DFT results

compound, space group, method, result
Ru₂CuAl₃, Cmmm, HSE, unit cell volume (12 atoms) 156.8 Å³
Sn₃Si₂Ge, Cm, MACE-MPA-0 (machine-learned potential), volume of the unit cell 332.0 Å³; number of atoms in the cell 12; volume per atom 27.67 Å³